First-principles data

Q: What does r2SCAN+rVV10 give for monoclinic C5H8O5Zn [P21/c, no. 14]?
A: The electron effective mass is 18.00 m_e.

Task: estimate the r2SCAN result for Ca3EuN2I2 [Pm].
Answer: electron effective mass 0.68 m_e

Q: What does PBEsol give for triclinic Al2Cu2TeSeS2 [P1, no. 1]?
A: The electron effective mass is 0.18 m_e.

Task: estimate the r2SCAN+rVV10 result for monoclinic InCaI3 [P21/m, no. 11].
Answer: electron effective mass 0.67 m_e

Task: estimate the r2SCAN result for CaGdAgS3 [C2/m].
Answer: electron effective mass 0.47 m_e

Task: estimate the r2SCAN result for orthorhombic CuAgS [Pnma, no. 62].
Answer: electron effective mass 1.10 m_e

Q: What does r2SCAN+rVV10 give for trigonal BiSF [P3m1, no. 156]?
A: The electron effective mass is 0.43 m_e.

Q: What does rev-vdW-DF2 give for Sn2HfSiO6 [R3]?
A: The electron effective mass is 0.99 m_e.

Q: What does r2SCAN+rVV10 give for triclinic C20H18Br2O4 [P-1, no. 2]?
A: The electron effective mass is 1.40 m_e.

Task: estimate the r2SCAN+rVV10 result for triclinic C20H24Br2N8O6S2 [P-1, no. 2].
Answer: electron effective mass 17.00 m_e

Q: What does r2SCAN+rVV10 give for triclinic C12H8Br2N4Ni [P-1, no. 2]?
A: The electron effective mass is 3.60 m_e.

Q: What does SG4 give for monoclinic Au2AgRbSe2 [C2/m, no. 12]?
A: The electron effective mass is 0.33 m_e.

Q: What does HSE06 give for tetragonal NbNaRb2O4 [I-42m, no. 121]?
A: The electron effective mass is 0.61 m_e.

Q: What does TASK give for InAl5P5Sb [Cm] (remark: doubtful)?
A: The electron effective mass is 0.33 m_e.

Task: estimate the HSE06+D3(BJ) result for trigonal InSbSSe2 [P3m1, no. 156] (uniaxial strain ε = -0.5% along [11-20]).
Answer: electron effective mass 0.17 m_e

Task: estimate the OFR2 result for monoclinic LaYNa2O4 [P2/m, no. 10].
Answer: electron effective mass 0.51 m_e

Task: estimate the rVV10 result for monoclinic SnGe3S3Te [Pm, no. 6] (remark: doubtful).
Answer: electron effective mass 0.60 m_e

Task: estimate the r2SCAN result for monoclinic Sr2SiO4 [P21/m, no. 11].
Answer: electron effective mass 0.48 m_e

Q: What does r2SCAN+rVV10 give for monoclinic Ca(HSeO4)2·H2O [P21/c, no. 14]?
A: The electron effective mass is 0.63 m_e.

Q: What does r2SCAN give for Zr6SnO2F22 [P63mc]?
A: The electron effective mass is 29.00 m_e.

Q: What does r2SCAN+rVV10 give for monoclinic AlBa3P3 [P21/c, no. 14]?
A: The electron effective mass is 0.80 m_e.

Q: What does r2SCAN+rVV10 give for monoclinic CsNH4O [C2/m, no. 12]?
A: The electron effective mass is 0.45 m_e.

Q: What does EV93 give for Cs2KI3 [P-3m1]?
A: The electron effective mass is 0.38 m_e.

Q: What does r2SCAN+rVV10 give for monoclinic UTl2KSe4 [P2/m, no. 10]?
A: The electron effective mass is 7.90 m_e.